{"formula": "CaMgCo2Si2", "sg": "P-3m1", "xc": "PBEsol", "net magnetic moment [μB/atom]": 0.09}
{"formula": "Fe3RhNi8", "sg": "C2/m", "xc": "LDA", "net magnetic moment [μB/atom]": 1.15}
{"formula": "Ca2Fe12P7", "sg": "Pm", "xc": "r2SCAN", "net magnetic moment [μB/atom]": 0.01}
{"formula": "BaNb8O14", "sg": "Pbam", "xc": "HSE06", "net magnetic moment [μB/atom]": 0.00}
{"formula": "ScCoAs", "sg": "P-62m", "xc": "r2SCAN", "net magnetic moment [μB/atom]": 0.00}
{"formula": "Sm2Hg2W3O12(SeO4)", "sg": "P1", "xc": "r2SCAN+rVV10", "remark": "4f moments left out", "net magnetic moment [μB/atom]": 0.00}
{"formula": "Cu2MnCr3Se8", "sg": "R-3m", "xc": "r2SCAN", "net magnetic moment [μB/atom]": 0.80}
{"formula": "MgTi3V5O16", "sg": "P1", "xc": "r2SCAN+U", "net magnetic moment [μB/atom]": 0.20}